Within r2SCAN+rVV10, Cmcm SrSn(010) on P-3m1 Er2O2Se(0001) (remark: this method failed a lab check: work of separation) is found to have a W_sep of 0.646 J m⁻². P213 CoSi(100) on Fm-3m Pt(100) was studied in r2SCAN+rVV10, where its W_sep equals 4.39 J m⁻², its shortest film–substrate distance equals 2.25 angstrom and its contact potential difference Φ(CoSi) − Φ(Pt) equals -1.22 eV. hexagonal WSe₂ (0001) on a tetragonal LaCuOS (001) substrate was studied in r2SCAN+rVV10, where its W_sep equals 0.67 J m⁻², its shortest film–substrate distance equals 2.37 angstrom and its interfacial dipole equals -0.37 eV. Within r2SCAN+rVV10, tetragonal CuAlS₂ (110) on a cubic BN (110) substrate is found to have a W_sep of 0.952 J m⁻², a shortest film–substrate distance of 1.92 angstrom and an interfacial dipole of -0.191 eV. cubic K₂SnCl₆ (110) on a cubic NaCl (110) substrate was studied in r2SCAN+rVV10, where its W_sep equals 0.17 J m⁻², its shortest film–substrate distance equals 2.70 angstrom and its interfacial dipole equals 0.56 eV. cubic HfO₂ (110) on a rhombohedral RhF₃ (101̄4) substrate was studied in r2SCAN+rVV10, where its W_sep equals 3.31 J m⁻², its shortest film–substrate distance equals 2.00 angstrom and its interfacial dipole equals -2.71 eV. rhombohedral GaGeTe (0001) on an orthorhombic Cs₂Se₃ (110) substrate was studied in r2SCAN+rVV10, where its W_sep equals 0.216 J m⁻², its shortest film–substrate distance equals 3.40 angstrom and its interfacial dipole equals 0.464 eV. Na (110)/rock salt-type KBr (001) was studied in r2SCAN+rVV10 (remark: this method failed a lab check: a work of adhesion's change between two substrates), where its W_sep equals 0.15 J m⁻², its metal–substrate work of adhesion W_a (not exceeding 2σ_metal) equals 0.15 J m⁻² and its contact angle θ equals 114 degrees. Within r2SCAN+rVV10, tetragonal Ca₄P₂O (101) on an orthorhombic YCuS₂ (100) substrate, lattice match 3 is found to have a W_sep of 0.762 J m⁻², a shortest film–substrate distance of 2.74 angstrom and an interfacial dipole of -1.89 eV. tetragonal MoSi₂ (101) on a rhombohedral Al₂O₃ (0001) substrate was studied in r2SCAN+rVV10 (remark: this method failed a lab check: work of separation), where its W_sep equals 1.34 J m⁻². Pm-3m ScPt3(110) on I-42d CuGaSe2(110) was studied in r2SCAN+rVV10 (remark: this method failed a lab check: work of separation), where its W_sep equals 2.21 J m⁻². rhombohedral Ni₃Se₂ (101̄1) on a cubic Fe₃O₄ (100) substrate was studied in r2SCAN+rVV10, where its W_sep equals 1.24 J m⁻², its shortest film–substrate distance equals 2.48 angstrom and its contact potential difference Φ(Ni₃Se₂) − Φ(Fe₃O₄) equals 0.807 eV. Within r2SCAN+rVV10, Ag (111)/C (110) (diamond type) (remark: this method failed its lab check) is found to have a W_sep of 1.98 J m⁻², a metal–substrate work of adhesion W_a (not exceeding 2σ_metal) of 1.98 J m⁻² and a contact angle θ of 53 degrees. In the lab, Ag on C (graphite) shows a work of adhesion of 0.25 J/m² (1273 K, liquid metal, contact angle). cubic ScAuSn (110) on a tetragonal CuInS₂ (110) substrate was studied in r2SCAN+rVV10, where its W_sep equals 1.45 J m⁻², its shortest film–substrate distance equals 2.43 angstrom and its interfacial dipole equals -0.595 eV. SnSe (100) [Pnma] on an orthorhombic In₄Te₃ (010) substrate was studied in r2SCAN+rVV10, where its W_sep equals 0.234 J m⁻², its shortest film–substrate distance equals 3.35 angstrom and its interfacial dipole equals -0.345 eV. Within r2SCAN+rVV10, Pb(111) on La-ended La2SiO5(010) (X1 oxyorthosilicate structure) (remark: this method failed a lab check: a work of adhesion's change between two substrates) is found to have a W_sep of 0.530 J m⁻², a metal–substrate work of adhesion W_a (not exceeding 2σ_metal) of 0.527 J m⁻² and a contact angle θ of 82.4 degrees. cubic AlSb (100) on a cubic KCl (100) substrate was studied in r2SCAN+rVV10, where its W_sep equals 0.356 J m⁻², its shortest film–substrate distance equals 2.43 angstrom and its interfacial dipole equals 2.12 eV. orthorhombic Pd₃S (110) on a cubic Cu (110) substrate was studied in r2SCAN+rVV10, where its W_sep equals 3.24 J m⁻², its shortest film–substrate distance equals 2.30 angstrom and its contact potential difference Φ(Pd₃S) − Φ(Cu) equals 0.568 eV. bilayer HfTe₂ was studied in r2SCAN+rVV10 (remark: this method failed a lab check: work of separation), where its work of separation W_sep equals 0.309 J m⁻². cubic Nb (100) on a cubic CaO (100) substrate was studied in r2SCAN+rVV10 (remark: this method failed a lab check: work of separation), where its W_sep equals 2.30 J m⁻². Within r2SCAN+rVV10, I4/m Ba2CaWO6(101) on Pn-3m Cu2O(111) is found to have a W_sep of 1.36 J m⁻², a shortest film–substrate distance of 1.84 angstrom and an interfacial dipole of -2.40 eV. TiAl (101)/orthorhombic perovskite-type YAlO₃ (100) was studied in r2SCAN+rVV10 (remark: this method failed a lab check: a work of adhesion's change between two substrates), where its W_sep equals 1.95 J m⁻², its metal–substrate work of adhesion W_a (not exceeding 2σ_metal) equals 1.95 J m⁻² and its contact angle θ equals 93 degrees. tetragonal GdVO₄ (110) on a cubic BaSe (100) substrate was studied in r2SCAN+rVV10, where its W_sep equals 0.63 J m⁻², its shortest film–substrate distance equals 2.50 angstrom and its interfacial dipole equals 1.08 eV. Within r2SCAN+rVV10, orthorhombic Bi₂SiO₅ (100) on a tetragonal In₂S₃ (001) substrate is found to have a W_sep of 0.69 J m⁻², a shortest film–substrate distance of 2.17 angstrom and an interfacial dipole of -1.04 eV.